tetragonal As4Mg2SiSn [I-4] | MACE-MPA-0 (machine-learned potential) | volume 26.1 Å3/atom
Cm2SnI2 [P-3m1] | r²SCAN+rVV10 | volume 36.9 Å3/atom